Computed values

| formula | symmetry | case | theory | remark | result |
|---|---|---|---|---|---|
| CoZnSb | F-43m | - | r2SCAN | - | energy of formation 0.0 eV/atom |
| Ca4Pt3Au | P4/mmm | - | r2SCAN | - | states at Fermi level with spin-orbit coupling 0.25 per eV per atom |
| monoclinic MgCa3PAsI2 | Pm, monoclinic | - | r2SCAN | - | lowest optical phonon at the zone centre (negative if imaginary) 53.02 cm⁻¹; mean electronic relative permittivity 5.555; long-wavelength refractive index (mean over directions) 2.357 |
| rhombohedral Al12Cu5Ca2 | R-3m, rhombohedral | - | r2SCAN | - | unscreened plasma energy of free electrons 4.34 eV; least unscreened plasma energy over polarisations 3.62 eV; lowest plasmon 14.79 eV; plasmonic quality −ε1/ε2 at 633 nm 0.55; sunlight absorbed by an opaque piece 27 %; daylight through a 10 nm film 13 % |
| monoclinic La6SiAs2S3 | C2/m, monoclinic | - | r²SCAN+rVV10 | - | wavelength (dip in reflectance) 670 nm; reflectance (dip in reflectance) 23 % |
| LuPa2O6 | Immm | - | r2SCAN | - | net moment 0.1 μB/atom |
| LiGa6Al | P4/mmm | at 10 GPa | PBEsol | - | volume 15 Å³/atom |
| hexagonal MgCuAs | P6_3mc, hexagonal | - | HSE06 | without LO-TO splitting | top optical phonon 317 cm-1 |
| hexagonal W3InTe3 | P6_3/m, hexagonal | - | r²SCAN+rVV10 | - | nearest neighbours (W–W) 2.65 Å; nearest neighbours (W–Te) 2.86 Å; nearest neighbours (In–Te) 3.53 Å |
| orthorhombic Na3YC3O9 | Ama2, orthorhombic | - | r2SCAN | - | highest phonon frequency 1614 cm-1; highest longitudinal phonon frequency at gamma 1614 cm-1; mean phonon frequency 520 cm-1; Debye temperature of the mean phonon frequency 998 K; widest phonon gap 311 cm-1; zero point energy 96.8 meV/atom |
| Sr2TiO3F2 | P4/nmm | Al on Ti's site | r²SCAN with HSE06 band edges | further charges may be stable | zero phonon line (electron capture at charge 0) 2.93 eV; relaxation energy (electron capture at charge 0) 1.28 eV; mean phonon energy (electron capture at charge 0) 53 meV; lower bound on the Huang Rhys factor (electron capture at charge 0) 24.0; classical barrier to nonradiative capture (electron capture at charge 0) 0.53 eV; emission peak if radiative (electron capture at charge 0) 1.65 eV |
| triclinic RbN | P-1, triclinic | - | r2SCAN | - | largest atomic moment 0.15 μB; magnetisation 0.00 T; size of the spin polarisation at Fermi level 0.00 %; lead of parallel spins over the best other order -12.5 meV per magnetic atom |
| tetragonal Al2Zr3 | P4_2/mnm, tetragonal | - | r2SCAN | - | resistivity rise at 300 K 0.35 % per K; resistivity at 77 K 22 μΩ cm; resistivity of 8nm wire along best of three axes at 300 K 75 μΩ cm; current weighted mean free path at 300 K 1.7 nm; Drude lifetime at 300 K 5.5 fs; electronic thermal conductivity by Wiedemann Franz at 300 K 6.2 W/(m K) |
| chalcopyrite BeGeN2 | - | - | PBEsol | - | energy of formation -0.7 eV/atom |
| monoclinic V2AtCl5 | Pm, monoclinic | - | r²SCAN+U+rVV10 | - | mean Bader basin volume (V) 9.6 Å³; mean Bader basin volume (At) 45.4 Å³; mean Bader basin volume (Cl) 30.3 Å³ |
| tetragonal PbSi4C5 | I-4m2, tetragonal | - | r2SCAN | - | lowest optical phonon at the zone centre (negative if imaginary) 107.8 cm⁻¹; mean lattice thermal conductivity at 300 K 132.3 W/(m K); lattice thermal conductivity across the c axis at 300 K 172.7 W/(m K); mean lattice thermal conductivity at 300 K with a single isotope of each element 143.1 W/(m K) |